DFT results

FrKCl2 [R-3m] / PET-MAD-S 1.6 (machine-learned potential) / volume of the unit cell (hexagonal axes): 459.6 Å³ / number of formula units Z: 3